DFT results

[DFT-PBEsol] rhombohedral Nb5W2 (R-3m): unit cell volume (hexagonal axes, Z = 3) = 353.8 Å³, volume per atom = 16.85 Å³
[DFT-r2SCAN] orthorhombic Cd3SeTe2 (Imm2): unit cell volume = 396.3 Å³, number of formula units Z = 2
[DFT-r2SCAN] cubic Ca6In2O (Fm-3m): unit cell volume (Z = 4) = 981.4 Å³
[DFT-r2SCAN] monoclinic La3N6TaZr2 (C2/m): unit cell volume (24 atoms) = 340.1 Å³, volume per atom = 14.17 Å³
[revTPSS] cubic C4GeSn3 (P-43m): unit cell volume = 121.2 Å³, number of formula units Z = 1
[PET-OMat-S (machine-learned potential)] tetragonal Ag2Cu2Ti3Zr (I4mm): unit cell volume (16 atoms) = 265.5 Å³
[r²SCAN+rVV10] monoclinic Cd4Hg2S3Se2Te (C2): unit cell volume (Z = 2) = 666.2 Å³
[DFT-PBE] orthorhombic NaO2Rb3 (Ibam): unit cell volume = 555.6 Å³, number of formula units Z = 4